DFT results

At the r2SCAN+rVV10 level, Au2SiTe3 (space group Imm2) shows an interband ε2 (0.5 eV) of 30, an interband ε2 (0.75 eV) of 16, an interband ε2 (1 eV) of 8.9, an interband ε2 (1.25 eV) of 7.0, an interband ε2 (1.5 eV) of 9.0 and an interband ε2 (2 eV) of 10.
At the DFT-r2SCAN level, Ho5Ni2Bi (space group I4/mcm) shows an interband ε2 (0.5 eV) of 70, an interband ε2 (0.75 eV) of 46, an interband ε2 (1 eV) of 32, an interband ε2 (1.25 eV) of 26, an interband ε2 (1.5 eV) of 21 and an interband ε2 (2 eV) of 17.
According to DFT-r2SCAN, CaIr6Ge3Si (space group P-6m2) has an interband ε2 (3 eV) of 15 and an interband ε2 (5 eV) of 10.
According to DFT-r2SCAN, MgCu4Al8 (space group I4/mmm) has an interband ε2 (0.5 eV) of 108, an interband ε2 (0.75 eV) of 109, an interband ε2 (1 eV) of 86, an interband ε2 (1.25 eV) of 70, an interband ε2 (1.5 eV) of 47 and an interband ε2 (2 eV) of 43.